r2SCAN+rVV10 run on amorphous HfYOxNy (Hf:Y = 53:47, O:N = 78:22) (remark: a learned potential made the glass) finished: vibrational entropy S_vib at room temperature = 2.56 k_B per atom, zero-point vibrational energy = 63.2 meV atom⁻¹
r2SCAN+rVV10 run on amorphous SiO₂–Na₂O (81.5 mol% SiO₂, 18.5 mol% Na₂O) (remark: a learned potential made the glass) finished: vibrational entropy S_vib at room temperature = 2.02 k_B per atom, zero-point vibrational energy = 93.5 meV atom⁻¹
r2SCAN+rVV10 run on amorphous Zn₀.₄₂Sn₀.₃₁Ga₀.₂₂In₀.₀₅O₁.₄₄₅ (remark: a learned potential made the glass) finished: vibrational entropy S_vib at room temperature = 2.55 k_B per atom, zero-point vibrational energy = 64.6 meV atom⁻¹
r2SCAN meta-GGA run on amorphous Co₀.₅₉Fe₀.₃P₀.₁₁ (remark: a learned potential made the glass; some cells are partly ordered) finished: vibrational entropy S_vib at room temperature = 3.48 k_B per atom, zero-point vibrational energy = 38.3 meV atom⁻¹
r2SCAN+rVV10 run on amorphous Hf₀.₅₆Ta₀.₃₄Ba₀.₁O₂.₀₇ (remark: a learned potential made the glass) finished: vibrational entropy S_vib at room temperature = 2.54 k_B per atom, zero-point vibrational energy = 67.6 meV atom⁻¹
r2SCAN+rVV10 run on amorphous Ge₀.₁₅As₀.₂₉Te₀.₁S₀.₄₆ (remark: a learned potential made the glass) finished: vibrational entropy S_vib at room temperature = 4.21 k_B per atom, zero-point vibrational energy = 35.8 meV atom⁻¹
r2SCAN meta-GGA run on amorphous Co₀.₆₆Fe₀.₂B₀.₁₄ (remark: a learned potential made the glass) finished: vibrational entropy S_vib at room temperature = 3.20 k_B per atom, zero-point vibrational energy = 44.8 meV atom⁻¹
r2SCAN meta-GGA run on amorphous Ni60N22Si9W9 (remark: a learned potential made the glass) finished: vibrational entropy S_vib at room temperature = 3.15 k_B per atom, zero-point vibrational energy = 50.5 meV atom⁻¹
r2SCAN+rVV10 run on amorphous PbO–Bi₂O₃–SiO₂ (57.7 mol% PbO, 19.4 mol% Bi₂O₃, 22.9 mol% SiO₂) (remark: a learned potential made the glass; the cells have voids) finished: vibrational entropy S_vib at room temperature = 3.48 k_B per atom, zero-point vibrational energy = 57.3 meV atom⁻¹
r2SCAN+rVV10 run on amorphous Sn₀.₀₅Ge₀.₂₆Se₀.₆₉ (remark: a learned potential made the glass) finished: vibrational entropy S_vib at room temperature = 4.86 k_B per atom, zero-point vibrational energy = 27.9 meV atom⁻¹
r2SCAN meta-GGA run on amorphous Co58Nb18Si17Al7 (remark: a learned potential made the glass; some cells are partly ordered) finished: vibrational entropy S_vib at room temperature = 3.34 k_B per atom, zero-point vibrational energy = 40.7 meV atom⁻¹
r2SCAN+rVV10 run on amorphous Si₀.₇₁O₀.₁H₀.₁₉ (ρ = 2.207 g/cm³) (remark: a learned potential made the glass) finished: vibrational entropy S_vib at room temperature = 2.06 k_B per atom, zero-point vibrational energy = 93.8 meV atom⁻¹
r2SCAN+rVV10 run on amorphous Se₀.₅Ge₀.₂₅Sb₀.₂₅ (remark: a learned potential made the glass) finished: vibrational entropy S_vib at room temperature = 5.10 k_B per atom, zero-point vibrational energy = 24.4 meV atom⁻¹
r2SCAN+rVV10 run on amorphous Si–C–N–H (30 at.% Si, 41 at.% C, 9 at.% N and 20 at.% H, ρ = 2.098 g/cm³) (remark: a learned potential made the glass) finished: vibrational entropy S_vib at room temperature = 1.135 k_B per atom, zero-point vibrational energy = 147 meV atom⁻¹
r2SCAN+rVV10 run on amorphous As₀.₄Ge₀.₃Se₀.₃ (remark: a learned potential made the glass) finished: vibrational entropy S_vib at room temperature = 4.57 k_B per atom, zero-point vibrational energy = 28.7 meV atom⁻¹
r2SCAN+rVV10 run on amorphous Ge₀.₂₇Si₀.₄₂Te₀.₃₁ (remark: a learned potential made the glass) finished: vibrational entropy S_vib at room temperature = 4.05 k_B per atom, zero-point vibrational energy = 38.1 meV atom⁻¹
r2SCAN+rVV10 run on amorphous Si–B–N–H (29 at.% Si, 42 at.% B, 13 at.% N and 16 at.% H, ρ = 2.162 g/cm³) (remark: a learned potential made the glass) finished: vibrational entropy S_vib at room temperature = 1.27 k_B per atom, zero-point vibrational energy = 126 meV atom⁻¹
r2SCAN+rVV10 run on amorphous Si68Mg22B10 oxynitride with 25% N (remark: a learned potential made the glass) finished: vibrational entropy S_vib at room temperature = 1.60 k_B per atom, zero-point vibrational energy = 103 meV atom⁻¹
r2SCAN meta-GGA run on amorphous Co73Nb14Fe13 (remark: a learned potential made the glass) finished: vibrational entropy S_vib at room temperature = 3.64 k_B per atom, zero-point vibrational energy = 35.5 meV atom⁻¹
r2SCAN+rVV10 run on amorphous La₀.₄₃Al₀.₃₇Hf₀.₂O₁.₆ (remark: a learned potential made the glass) finished: vibrational entropy S_vib at room temperature = 2.50 k_B per atom, zero-point vibrational energy = 67.9 meV atom⁻¹
r2SCAN+rVV10 run on amorphous Ge₀.₂₆Te₀.₅Se₀.₂₄ (remark: a learned potential made the glass) finished: vibrational entropy S_vib at room temperature = 5.45 k_B per atom, zero-point vibrational energy = 22.6 meV atom⁻¹
r2SCAN+rVV10 run on amorphous Ge₀.₄₅Sb₀.₁₈Se₀.₃₇ (remark: a learned potential made the glass) finished: vibrational entropy S_vib at room temperature = 4.87 k_B per atom, zero-point vibrational energy = 25.9 meV atom⁻¹
r2SCAN+rVV10 run on amorphous Sn₀.₁Sb₀.₁₄Te₀.₇₆ (remark: a learned potential made the glass) finished: vibrational entropy S_vib at room temperature = 6.21 k_B per atom, zero-point vibrational energy = 16.0 meV atom⁻¹
r2SCAN+rVV10 run on amorphous Sn13Sb8Te79 (remark: a learned potential made the glass) finished: vibrational entropy S_vib at room temperature = 6.22 k_B per atom, zero-point vibrational energy = 15.9 meV atom⁻¹
r2SCAN+rVV10 run on amorphous Sn₀.₅₆Mg₀.₂₃Zn₀.₁₆W₀.₀₅O₁.₆₆ (remark: a learned potential made the glass) finished: vibrational entropy S_vib at room temperature = 2.37 k_B per atom, zero-point vibrational energy = 68.3 meV atom⁻¹
r2SCAN+rVV10 run on amorphous In₀.₅₅Ge₀.₂₁Sn₀.₁₄W₀.₁O₁.₈₂₅ (remark: a learned potential made the glass) finished: vibrational entropy S_vib at room temperature = 2.54 k_B per atom, zero-point vibrational energy = 67.9 meV atom⁻¹
r2SCAN+rVV10 run on amorphous Zn₀.₃₈Sn₀.₃₃In₀.₂₉O₁.₄₇₅ (remark: a learned potential made the glass) finished: vibrational entropy S_vib at room temperature = 2.63 k_B per atom, zero-point vibrational energy = 62.2 meV atom⁻¹
r2SCAN+rVV10 run on amorphous Ge₀.₂₄Te₀.₇₆ (remark: a learned potential made the glass) finished: vibrational entropy S_vib at room temperature = 5.83 k_B per atom, zero-point vibrational energy = 19.5 meV atom⁻¹
r2SCAN meta-GGA run on amorphous Fe75B15Hf10 (remark: a learned potential made the glass) finished: vibrational entropy S_vib at room temperature = 3.34 k_B per atom, zero-point vibrational energy = 43.6 meV atom⁻¹
r2SCAN meta-GGA run on amorphous Co₀.₆₉Nb₀.₁₇Si₀.₁₄ (remark: a learned potential made the glass) finished: vibrational entropy S_vib at room temperature = 3.43 k_B per atom, zero-point vibrational energy = 38.8 meV atom⁻¹
r2SCAN+rVV10 run on amorphous Ta₀.₈Ge₀.₂O₂.₄ (remark: a learned potential made the glass) finished: vibrational entropy S_vib at room temperature = 2.42 k_B per atom, zero-point vibrational energy = 73.2 meV atom⁻¹
r2SCAN+rVV10 run on amorphous Ge₀.₁₅Sb₀.₃₅Se₀.₅ (remark: a learned potential made the glass) finished: vibrational entropy S_vib at room temperature = 5.24 k_B per atom, zero-point vibrational energy = 23.3 meV atom⁻¹